Simulation summary

Calculations on Eu₃US₆ (space group No. 148) with r²SCAN+rVV10 yield a volume of 27.5 Å³ per atom.